| Crystal | Space group | Theory | Stiffness matrix element C$_{44}$ [GPa] | Stiffness matrix element C$_{55}$ [GPa] | Stiffness matrix element C$_{66}$ [GPa] | Stiffness matrix element C$_{15}$ [GPa] | Stiffness matrix element C$_{25}$ [GPa] | Stiffness matrix element C$_{35}$ [GPa] |
|---|---|---|---|---|---|---|---|---|
| H$_{4}$NaO$_{8}$PS | P2$_{1}$ | r2SCAN+rVV10 | 19.2 | 16.4 | 27.4 | 0.6 | -9.4 | 0.4 |